Calculated properties

According to r2SCAN+rVV10, Ba4InP4 [P42/nmc] has a plasma frequency of 1.64 eV, an rms Fermi velocity ⟨v_F²⟩^(1/2) of 1.93 ×10⁵ m/s, a product of resistivity and mean free path of 36.5 ×10⁻¹⁶ Ω m², a ħω_p,min of 1.58 eV, an ωp,max of 1.68 eV and a best-axis ρλ of 35.5 ×10⁻¹⁶ Ω m².
According to DFT (r2SCAN), Nb2Se [C2/m] has a plasma frequency of 2.44 eV, an rms Fermi velocity ⟨v_F²⟩^(1/2) of 2.88 ×10⁵ m/s, a product of resistivity and mean free path of 26.2 ×10⁻¹⁶ Ω m², a ħω_p,min of 2.14 eV, an ωp,max of 2.74 eV and a best-axis ρλ of 21.9 ×10⁻¹⁶ Ω m².
At the DFT (r2SCAN) level, VCo2Ga3 [P4/mmm] shows a plasma frequency of 2.81 eV, an rms Fermi velocity ⟨v_F²⟩^(1/2) of 3.44 ×10⁵ m/s, a product of resistivity and mean free path of 22.6 ×10⁻¹⁶ Ω m², a ħω_p,min of 2.13 eV, an ωp,max of 3.10 eV and a best-axis ρλ of 19.4 ×10⁻¹⁶ Ω m².
At the DFT (r2SCAN) level, BaV2P2 [I4/mmm] shows a plasma frequency of 1.00 eV, an rms Fermi velocity ⟨v_F²⟩^(1/2) of 2.84 ×10⁵ m/s, a product of resistivity and mean free path of 141 ×10⁻¹⁶ Ω m², a ħω_p,min of 0.95 eV, an ωp,max of 1.10 eV and a best-axis ρλ of 118 ×10⁻¹⁶ Ω m².
According to DFT (r2SCAN), NbMnRuSn [F-43m] has a plasma frequency of 2.40 eV, an rms Fermi velocity ⟨v_F²⟩^(1/2) of 2.62 ×10⁵ m/s and a product of resistivity and mean free path of 23.9 ×10⁻¹⁶ Ω m².
According to r2SCAN+rVV10, Te2Se [P-3m1] has a plasma frequency of 4.34 eV, an rms Fermi velocity ⟨v_F²⟩^(1/2) of 7.86 ×10⁵ m/s, a product of resistivity and mean free path of 23.4 ×10⁻¹⁶ Ω m², a ħω_p,min of 4.30 eV, an ωp,max of 4.43 eV and a best-axis ρλ of 20.0 ×10⁻¹⁶ Ω m².
According to DFT (r2SCAN), Eu2Sn3O8 [C2/m] has a plasma frequency of 0.75 eV, an rms Fermi velocity ⟨v_F²⟩^(1/2) of 0.76 ×10⁵ m/s, a product of resistivity and mean free path of 119 ×10⁻¹⁶ Ω m², a ħω_p,min of 0.58 eV, an ωp,max of 0.91 eV and a best-axis ρλ of 82.6 ×10⁻¹⁶ Ω m².
At the DFT (r2SCAN) level, Y4Rh7Sb6 [Im-3m] shows a plasma frequency of 2.54 eV, an rms Fermi velocity ⟨v_F²⟩^(1/2) of 3.26 ×10⁵ m/s and a product of resistivity and mean free path of 25.3 ×10⁻¹⁶ Ω m².
According to DFT (r2SCAN), Co3C [Pnma] has a plasma frequency of 3.31 eV, an rms Fermi velocity ⟨v_F²⟩^(1/2) of 2.14 ×10⁵ m/s, a product of resistivity and mean free path of 12.5 ×10⁻¹⁶ Ω m², a ħω_p,min of 3.20 eV, an ωp,max of 3.46 eV and a best-axis ρλ of 11.7 ×10⁻¹⁶ Ω m².
According to DFT (r2SCAN), Mg2IrGe2 [C2/m] has a plasma frequency of 4.81 eV, an rms Fermi velocity ⟨v_F²⟩^(1/2) of 7.58 ×10⁵ m/s, a product of resistivity and mean free path of 16.8 ×10⁻¹⁶ Ω m², a ħω_p,min of 3.54 eV, an ωp,max of 5.87 eV and a best-axis ρλ of 11.8 ×10⁻¹⁶ Ω m².
At the DFT (r2SCAN) level, Sr2Ca3Mg3 [Immm] shows a plasma frequency of 3.22 eV, an rms Fermi velocity ⟨v_F²⟩^(1/2) of 4.44 ×10⁵ m/s, a product of resistivity and mean free path of 24.2 ×10⁻¹⁶ Ω m², a ħω_p,min of 2.20 eV, an ωp,max of 4.20 eV and a best-axis ρλ of 15.8 ×10⁻¹⁶ Ω m².
At the DFT (r2SCAN) level, Pt5Zn4Ga [P4/mmm] shows a plasma frequency of 7.09 eV, an rms Fermi velocity ⟨v_F²⟩^(1/2) of 11.4 ×10⁵ m/s, a product of resistivity and mean free path of 11.9 ×10⁻¹⁶ Ω m², a ħω_p,min of 6.43 eV, an ωp,max of 8.25 eV and a best-axis ρλ of 9.35 ×10⁻¹⁶ Ω m².